DFT results

Compound & Space group & Functional & Result \\
\hline
Cs2U(PO4)2 & P-3m1 & r²SCAN+U & ab-plane hole mass 6.5 m0 \\
KNa2TlI4 & P2/m & r²SCAN+rVV10 & hole mass 16° off the ab-plane normal 0.61 m0; b-axis hole mass mh,b 2.5 m0; hole band mass in a direction inclined at 16° to [100] 5.1 m0 \\
C11H19N3O6 & P-1 & r²SCAN+rVV10 & hole mass 28° off [10−1] 15 m0; hole mass 11° off [1−11] 32 m0 \\
green phase Lu-211 & - & r2SCAN meta-GGA & a-axis hole mass mh,a 8.7 m0; b-axis hole mass mh,b 11 m0; hole mass parallel to the c-axis 30 m0 \\
NaTlCeF6 & P-31c & r2SCAN meta-GGA & ab-plane hole mass 15 m0; hole mass parallel to the c-axis 3.2 m0 \\
RbCl3 & Pnma & r²SCAN+rVV10 & a-axis hole mass mh,a 2.2 m0; hole mass parallel to the c-axis 6.7 m0; b-axis hole mass mh,b 14 m0 \\
RbNaPaS3 & P2_1/m & r²SCAN+rVV10 & b-axis hole mass mh,b 6.0 m0 \\
NiAlIO6 & P4_2nm & r2SCAN meta-GGA & ab-plane hole mass 28 m0; hole mass parallel to the c-axis 15 m0 \\